formula	space group	functional	unit cell volume [Å³]	number of formula units Z
Sc2ZrGaC	P4/mmm	LDA	84.72	1